First-principles data

1. trigonal C3Sb (space group P-3m1, No. 164): r2SCAN+rVV10 K0 74 GPa
2. hexagonal LiBaSb (space group P63/mmc, No. 194): r2SCAN+rVV10 calculated density 4.66 g/cm³, E_coh 3.36 eV atom⁻¹
3. tetragonal Ga2AlPAs2 (space group I-4m2, No. 119): PBEsol unit cell dimension a 3.957 angstrom, lattice parameter c 16.77 angstrom, calculated density 4.391 g/cm³, average distance from each atom to its closest neighbor 2.412 angstrom
4. orthorhombic Lu2NiSn6 (space group Cmmm, No. 65): r2SCAN+rVV10 enthalpy of formation -0.35 eV atom⁻¹
5. hexagonal CuMg4As3 (space group P-6m2, No. 187): MACE-MPA-0 (machine-learned potential) lowest zone-center optical phonon frequency (negative if imaginary) -147.9 cm⁻¹
6. tetragonal Mg2AlSi3 (space group P4/mmm, No. 123): r2SCAN flat-surface absorptance averaged over the solar spectrum 19 %, −Re(ε)/Im(ε) at a wavelength of 250 nm 2.52, power reflection coefficient at 250 nm 81 %, visible light transmission (VLT) at 10 nm film thickness 24 %
7. Pt3Si (space group I4/mcm), (110) surface: r2SCAN E_vac − EF 5.18 eV
8. Pd2ZrSi2 (space group I4/mmm): PBEsol enthalpy of formation -0.87 eV atom⁻¹